{"compound": "monoclinic ZnMgSeS", "space_group": "Cc, no. 9", "method": "DFT (PBEsol)", "unit-cell volume [Å³]": 359.4, "number of atoms in the cell": 16}
{"compound": "tetragonal Co3FeV4Ta4", "space_group": "P422, no. 89", "method": "HSE12", "remark": "doubtful: the cell isn't fully relaxed", "unit-cell volume [Å³]": 330.9, "number of formula units Z": 2, "volume per atom [Å³]": 13.79}
{"compound": "hexagonal Pb2CGe", "space_group": "P-6m2, no. 187", "method": "rev-vdW-DF2", "unit-cell volume [Å³]": 104.9, "number of formula units Z": 1, "volume per atom [Å³]": 26.23}
{"compound": "cubic ZnBa", "space_group": "Pm-3m, no. 221", "method": "PBE+D3(BJ)", "unit-cell volume (Z = 1) [Å³]": 64.98, "volume per atom [Å³]": 32.49}
{"compound": "Hf2Te3S", "space_group": "C2/m", "method": "r2SCAN+rVV10", "unit-cell volume [Å³]": 728.9, "number of formula units Z": 4, "volume per atom [Å³]": 30.37}
{"compound": "SrMgAg2In2", "space_group": "P-3m1", "method": "r2SCAN+SOC", "unit-cell volume [Å³]": 149.0, "number of atoms in the cell": 6}
{"compound": "monoclinic Al2CuY2", "space_group": "C2/m, no. 12", "method": "r2SCAN meta-GGA", "unit-cell volume (20 atoms) [Å³]": 434.0}
{"compound": "monoclinic Pb2Ge3C", "space_group": "Cm, no. 8", "method": "r2SCAN meta-GGA", "unit-cell volume (Z = 2) [Å³]": 288.1}
{"compound": "orthorhombic Zn2La3", "space_group": "Immm, no. 71", "method": "SG4", "unit-cell volume (10 atoms) [Å³]": 268.6}
{"compound": "MgAg5", "space_group": "F-43m", "method": "DFT (PBEsol)", "unit-cell volume (24 atoms) [Å³]": 439.1, "volume per atom [Å³]": 18.30}
{"compound": "2H-tungsten(IV) selenide", "method": "r2SCAN+rVV10", "unit-cell volume (Z = 2) [Å³]": 124.0}
{"compound": "CaTiO3", "space_group": "Imma", "method": "r2SCAN meta-GGA", "unit-cell volume (Z = 4) [Å³]": 225.2, "volume per atom [Å³]": 11.26}
{"compound": "Ba2Cu(AsO4)2", "space_group": "C2/m", "method": "r2SCAN meta-GGA", "unit-cell volume [Å³]": 448.5, "number of atoms in the cell": 26}
{"compound": "xanthiosite (Ni3(AsO4)2)", "space_group": "P21/c", "method": "r2SCAN+U", "unit-cell volume (52 atoms) [Å³]": 563.7}
{"compound": "monoclinic Te2P2Se", "space_group": "C2/m, no. 12", "method": "r2SCAN+D3(BJ)", "unit-cell volume (Z = 2) [Å³]": 242.3, "volume per atom [Å³]": 24.23}
{"compound": "monoclinic BeCuRh2Tb2", "space_group": "C2/m, no. 12", "method": "r2SCAN meta-GGA", "unit-cell volume (Z = 2) [Å³]": 196.9}
{"compound": "Zr5Cd", "space_group": "P4/mmm", "method": "PET-MAD-S 1.6 (machine-learned potential)", "unit-cell volume [Å³]": 137.0, "number of formula units Z": 1, "volume per atom [Å³]": 22.84}
{"compound": "LiDyS2", "space_group": "R-3m", "method": "r2SCAN+rVV10", "unit-cell volume (hexagonal axes, Z = 6) [Å³]": 485.0, "volume per atom [Å³]": 20.21}
{"compound": "cubic SiSn", "space_group": "F-43m, no. 216", "method": "DFT (PBEsol)", "unit-cell volume [Å³]": 215.6, "number of formula units Z": 4, "volume per atom [Å³]": 26.95}
{"compound": "orthorhombic In8Ge2Sb4SeS", "space_group": "Amm2, no. 38", "method": "DFT (PBEsol)", "unit-cell volume [Å³]": 1008, "number of formula units Z": 2, "volume per atom [Å³]": 31.49}
{"compound": "orthorhombic Pd3Fe2Mn2", "space_group": "Imm2, no. 44", "method": "r2SCAN meta-GGA", "remark": "doubtful: it relaxed to a cell whose proportions differ from the given one's by over 8%", "unit-cell volume (14 atoms) [Å³]": 199.0, "volume per atom [Å³]": 14.21}
{"compound": "triclinic Ni10MoV", "space_group": "P-1, no. 2", "method": "r2SCAN meta-GGA", "unit-cell volume [Å³]": 131.4, "number of formula units Z": 1}
{"compound": "TlCu2S2", "space_group": "I4/mmm", "method": "r2SCAN meta-GGA", "unit-cell volume [Å³]": 192.4, "number of atoms in the cell": 10}
{"compound": "YNiIn2", "space_group": "Cmcm", "method": "SOGGA11", "unit-cell volume [Å³]": 356.0, "number of formula units Z": 4}